Simulation summary

[DFT (r2SCAN)] CrRh2, (10-10) film, about 12 Å thick, with Pd for the outermost Rh (remark: doubtful): WF = 4.7 eV
[hybrid DFT (HSE06)] PdNiO2 [R-3m, no. 166]: lowest optical phonon frequency at Γ (imaginary shown as negative) = -295.7 cm-1
[DD-RSH-CAM] Li3SbSe4 [P-43m, no. 215]: calculated smallest valence-to-conduction band gap at the same k-point = 4.066 eV
[DFT (r2SCAN)] ZrMn2Si2 [I4/mmm, no. 139]: Zr local moment = -0.13 μB, Mn local moment = 2.33 μB, Si local moment = -0.06 μB
[DFT (r2SCAN)] Ca2YOsO6 [P2_1/c, no. 14]: magnetic moment = 0.0 μB/atom
[DFT (r2SCAN)] ScFeAl [Cmcm]: bulk modulus K = 99 GPa
[DFT (r2SCAN)] MgPdPt2 [P4/mmm, no. 123]: color coordinate L* = 83, CIELAB red-green coordinate a* = 1, colour coordinate b* = -1, CIE 1976 a,b chroma = 2
[DFT (r2SCAN)] tetragonal calcium disilicide: mean atoms-in-molecules (AIM) basin volume for Ca = 13.9 Å^3, mean atoms-in-molecules (AIM) basin volume for Si = 23.8 Å^3
[DFT (r2SCAN)] BiCu2O2(PO4) [Pnma, no. 62], T = 300 K: median mean free path (MFP) of heat-conducting phonons = 11 nm, median group velocity v_g of the heat carriers = 2.2 km/s, median heat-carrier lifetime = 6.6 ps
[HSE06 + SOC] Bi4Te3S3 [R3m, no. 160]: a-axis electrical conductivity per relaxation time σ/τ of the undoped material at 900 K = 3.1 ×10¹⁸ per Ω m s
[HSE06 + SOC] HgGeS [Pmmn, no. 59], valence-band holes: maximum S²σ/τ at room temperature = 3.8 ×10¹⁰ W/(m K² s), maximum S²σ/τ at 600 K = 9.9 ×10¹⁰ W/(m K² s), maximum S²σ/τ at 900 K = 15 ×10¹⁰ W/(m K² s)
[DFT (r2SCAN)] Li2SrCu2N2 [I4_1/amd, no. 141]: electron density-of-states effective mass = 1.1 m0, N_c at room temperature = 2.8e+19 cm⁻³, energy separation between the two lowest conduction bands = 0.00 eV, hole effective mass = 1.6 m0, m*_DOS,h = 4.2 m0, effective density of states at the valence band edge at room temperature = 2.2e+20 cm⁻³
[the Bethe-Salpeter equation (on r²SCAN's bands, from G0W0's gap)] SiO(SO3) [Pnma, no. 62], gap: G0W0: calculated first bright exciton energy (based on the G0W0 gap) = 6.27 eV
[r²SCAN with HSE06 band edges] Sr2Sc2(B2O5)(BO3)2 [P-1, no. 2], V_Sr (remark: further charges may be stable): zero-phonon line for electron capture in charge state -1 = 4.52 eV, E_rel (e⁻ capture at q = -1) = 1.49 eV, average phonon energy for electron capture in charge state -1 = 87 meV, lower bound on the Huang–Rhys factor S for electron capture in charge state -1 = 17.0, classical ΔE_b for nonradiative electron capture at charge -1 = 1.54 eV, emission maximum assuming radiative electron capture by a center of charge -1 = 3.03 eV
[HLE16] TiSnS4 [P3m1, no. 156], ε_biax = -3% in the (0001) plane, all other strains zero: calculated energy gap = 0.4 eV
[DFT (r2SCAN)] Ba5Ir2O10 [C2221], (110) surface, ending in half a plane of Ba4O2 over O: surface energy γ = 0.7 J/m²
[DFT (r2SCAN)] CaY2F8 [C2/m, no. 12] (remark: elastically unstable): calculated density = 4.42 g/cc
[r²SCAN+rVV10] Cs8PI5 [I-4, no. 82]: Cs–P nearest-neighbor distance = 3.52 Å, Cs–I nearest-neighbor distance = 3.81 Å
[r²SCAN+U] Rb3La2PuO6 [C2/m, no. 12]: mean atoms-in-molecules (AIM) basin volume for Rb = 25.0 Å^3, mean atoms-in-molecules (AIM) basin volume for La = 19.4 Å^3, mean atoms-in-molecules (AIM) basin volume for Pu = 19.2 Å^3, mean atoms-in-molecules (AIM) basin volume for O = 16.6 Å^3
[DFT (r2SCAN)] Fe2Co5Ni [I4/mmm, no. 139]: magnetic moment = 1.9 μB/atom
[HSE06 + SOC] Bi4MgO8 [P-1, no. 2], conduction electrons: 300 K Seebeck coefficient when doped to 1e+18 carriers per cubic centimeter = -536 μV K⁻¹, 300 K Seebeck coefficient when doped to 1e+19 carriers per cubic centimeter = -338 μV K⁻¹, 300 K Seebeck coefficient when doped to 1e+20 carriers per cubic centimeter = -148 μV K⁻¹, 300 K Seebeck coefficient when doped to 1e+21 carriers per cubic centimeter = -38 μV K⁻¹
[DFT (r2SCAN)] MgPt5As [P4/mmm, no. 123], (001) facet, top layer a half-occupied layer of As, then 2 Pt: surface energy γ = 1.2 J/m²
[r²SCAN+rVV10] Cu2O(110)/InAs(110) junction: shortest distance across the interface = 2.29 Å, interface dipole barrier = -0.36 eV
[DFT (r2SCAN)] YRh2Al2 [P4/nmm]: spectral width of the hyperbolic regime = 0.00 eV, average imaginary part of the interband relative permittivity (800–2500 nm) = 39
[r²SCAN with HSE06 band edges] IrSbP [P21/c], As on P's site, in the growth that favours it most: charge-state 0 formation energy (E_F at the VB maximum) = 0.09 eV, charge-state -2 formation energy (E_F at the VB maximum) = 3.19 eV
[DFT (r2SCAN)] Pb2STe [C2/m, no. 12]: volume per atom = 31 Å³ per atom
[r²SCAN+rVV10] Ca4Se3S [P2/c, no. 13], T = 300 K: size of cubic forces relative to harmonic forces in per cent for classical thermal motion = 17, percent of heat-carrying phonon scattering due to four-phonon processes = 7
[DFT (r2SCAN)] AcRe2O8Br [C2/m, no. 12]: electron effective mass m* = 1.70 m0
[HSE06 + SOC] BaGaGeH [P3m1]: intrinsic S at T = 600 K (DOS scattering model) = -416 μV K⁻¹, intrinsic S at T = 900 K (DOS scattering model) = -254 μV K⁻¹
[DFT (r2SCAN)] Ag4AuIn [Cmmm, no. 65]: density of states at the Fermi energy = 0.27 per eV per atom
[DFT-PBEsol] Zn2HgS2Te [I-4m2, no. 119]: reciprocal of the direction-averaged inverse hole effective mass = 0.140 m0
[r²SCAN+D3(BJ)-ATM] La2YF3Br6 [C2/m]: average high-frequency dielectric constant = 3.041, orientationally averaged refractive index in the long-wavelength limit = 1.744